Computed values

Q: What does SOGGA11 give for Pb3CdSe4 (space group R-3m)?
A: The computed minimum direct band gap is 0.318 eV.

Task: estimate the HSE06 + spin-orbit coupling result for the In0.625Al0.3125Ga0.0625As/In0.4375Al0.5625As0.4375P0.5625 heterojunction on a (001) InP substrate.
Answer: conduction band offset of In0.4375Al0.5625As0.4375P0.5625 with respect to In0.625Al0.3125Ga0.0625As 0.440 eV, valence band offset of In0.625Al0.3125Ga0.0625As with respect to In0.4375Al0.5625As0.4375P0.5625 0.301 eV, computed band gap E_g of In0.625Al0.3125Ga0.0625As 1.03 eV and computed band gap E_g of In0.4375Al0.5625As0.4375P0.5625 1.77 eV

Q: What does r²SCAN give for ScHf4Zn5 (space group P4/mmm, No. 123)?
A: The density of states at the Fermi energy is 0.47 per eV per atom.

Q: What does HSE give for TiPdSn (space group F-43m, No. 216) (in the HfPdSn lattice) (remark: without LO-TO splitting)?
A: The top zone-centre optical mode is 188 cm⁻¹.